We ran HSE06 on AuBiBaSe3 (space group P21/m) and found that its theoretical minimum direct band gap is 1.30 eV, its theoretical electronic band gap Eg with SOC included is 0.59 eV and its theoretical minimum direct band gap with spin-orbit coupling is 0.66 eV.
We ran PET-OMAD-S (machine-learned potential) on Sn2GaPd3Sr3 (space group Amm2) and found that its V/N is 22.9 Å3/atom.
When Ru3MnSc4 (space group I4/mmm) is calculated with r2SCAN, the ρλ product along the least favorable axis is 21.2 ×10⁻¹⁶ Ω m².
When Ti4GaLa5O17 (space group Pnnm) is calculated with r2SCAN, the bulk modulus B is 156 GPa.
We ran r2SCAN on Al2Ti5C3 MAX phase and found that its mean on-site interatomic force constant (IFC) for Ti is 269 N/m, its mean on-site interatomic force constant (IFC) for Al is 86 N/m and its mean on-site interatomic force constant (IFC) for C is 268 N/m.
When n-type carriers in AlScN2 (space group Pmc21) is calculated with r2SCAN + spin-orbit coupling, the maximum PF/τ at 300 K is 14 ×10¹⁰ W/(m K² s), the maximum PF/τ at 600 K is 36 ×10¹⁰ W/(m K² s) and the maximum PF/τ at 900 K is 56 ×10¹⁰ W/(m K² s).
When Sr3Te2Se (space group P-3m1) (at 600 K) is calculated with r2SCAN+rVV10, the median mean free path of heat-carrying phonons is 13 nm, the median velocity of the phonons responsible for heat conduction is 1.9 km/s and the median heat-carrier lifetime is 6.6 ps.
We ran PBEsol on Pb16Sr5Ba3 (space group Pm) and found that its ΔEf is -0.44 eV/atom.